Simulation summary

With r2SCAN+rVV10, we obtain for Ti8N5 (P-4m2, No. 115) a volumetric mass density of 5.05 g/cm³, a decomposition energy ΔEd (compound minus competing phases) of 45 meV per atom, a cohesive energy per atom of 6.51 eV atom⁻¹ and a Fermi-level density of states of 0.49 per eV per atom.

Calculations on amorphous Si41.5Al40.5Y18 oxide with a learned potential yield a specific mass of 3.028 g/cm³, a total atomic number density of 74.93 atoms/nm³ and an average cation coordination of 4.576.

Calculations on LiMnGe (F-43m, No. 216) with r²SCAN yield a volumetric mass density of 4.15 g/cm³, a decomposition energy ΔEd (compound minus competing phases) of 119 meV per atom, a cohesive energy per atom of 3.08 eV atom⁻¹ and a Fermi-level density of states of 0.22 per eV per atom.

Calculations on Sc2SbTe5 (P2/m, No. 10) with r2SCAN+rVV10 yield a volumetric mass density of 5.66 g/cm³, a decomposition energy ΔEd (compound minus competing phases) of 19 meV per atom and a cohesive energy per atom of 3.89 eV atom⁻¹.

Calculations on Ni6Ga2O7 (Fm-3m) with r²SCAN yield a volumetric mass density of 6.86 g/cm³, a decomposition energy ΔEd (compound minus competing phases) of 386 meV per atom, a cohesive energy per atom of 4.49 eV atom⁻¹ and a Fermi-level density of states of 0.28 per eV per atom.

Calculations on ZnIn2SiN4 (Pc, No. 7) with r²SCAN yield a volumetric mass density of 5.98 g/cm³, a decomposition energy ΔEd (compound minus competing phases) of 160 meV per atom and a cohesive energy per atom of 4.13 eV atom⁻¹.

With r²SCAN, we obtain for NaFeO2 (R3, No. 146) a volumetric mass density of 2.91 g/cm³, a decomposition energy ΔEd (compound minus competing phases) of 78 meV per atom and a cohesive energy per atom of 4.57 eV atom⁻¹. Measurements on NaFeO2 (phase not stated) find a density of 4.05 g/cm³.

With r2SCAN+rVV10, we obtain for Al7Te10 (R32, No. 155) a volumetric mass density of 4.45 g/cm³, a decomposition energy ΔEd (compound minus competing phases) of -5 meV per atom and a cohesive energy per atom of 3.54 eV atom⁻¹.

With r²SCAN, we obtain for LaMnNi2 (R-3m, No. 166) a volumetric mass density of 7.90 g/cm³, a decomposition energy ΔEd (compound minus competing phases) of 49 meV per atom, a cohesive energy per atom of 4.35 eV atom⁻¹ and a Fermi-level density of states of 0.67 per eV per atom.

Calculations on amorphous AsSe (atomic ratio As:Se = 33:67) with r2SCAN+rVV10 (remark: a learned potential made the glass) yield a gravimetric density of 4.405 g/cm³, a Young modulus of 14.581 GPa, a mean coordination number (MCN) of 2.333, a mean bond distance of 2.416 angstrom and a formation energy E_f of -0.018 eV atom⁻¹.

With r²SCAN, we obtain for KPt2Ge2 (I4/mmm) a volumetric mass density of 8.46 g/cm³, a decomposition energy ΔEd (compound minus competing phases) of 54 meV per atom, a cohesive energy per atom of 4.47 eV atom⁻¹ and a Fermi-level density of states of 0.59 per eV per atom.

Calculations on Pd8In2Te (P4/mmm) with r²SCAN yield a volumetric mass density of 10.79 g/cm³, a decomposition energy ΔEd (compound minus competing phases) of -7 meV per atom, a cohesive energy per atom of 4.09 eV atom⁻¹ and a Fermi-level density of states of 0.27 per eV per atom.

Calculations on CsLu2Cu3Se5 (Cmcm) with r²SCAN yield a volumetric mass density of 6.99 g/cm³, a decomposition energy ΔEd (compound minus competing phases) of 14 meV per atom and a cohesive energy per atom of 4.32 eV atom⁻¹.

Calculations on NiHf2GeTe5 (Cmcm, No. 63) with r2SCAN+rVV10 yield a volumetric mass density of 7.66 g/cm³, a decomposition energy ΔEd (compound minus competing phases) of 155 meV per atom and a cohesive energy per atom of 4.45 eV atom⁻¹.

With GGA-PBEsol, we obtain for In2Sb3O10 (P-421m, No. 113) a volumetric mass density of 6.65 g/cm³, a decomposition energy ΔEd (compound minus competing phases) of 34 meV per atom and a Fermi-level density of states of 0.09 per eV per atom.

Calculations on Zr3AlC4 (Pm-3m, No. 221) with r²SCAN yield a volumetric mass density of 5.81 g/cm³, a decomposition energy ΔEd (compound minus competing phases) of 330 meV per atom, a cohesive energy per atom of 6.88 eV atom⁻¹ and a Fermi-level density of states of 0.38 per eV per atom.

With r2SCAN+U, we obtain for ilmenite NiTiO3 (R-3) a volumetric mass density of 5.07 g/cm³ and a decomposition energy ΔEd (compound minus competing phases) of -7 meV per atom. In the lab, it shows a density of 5.08 g/cm³.